Calculated properties

According to PET-OMat-S (machine-learned potential), MgB2ZrO6 (R-3) has a volume of the conventional unit cell (hexagonal axes) of 305.1 Å³ and a number of atoms in the cell of 30.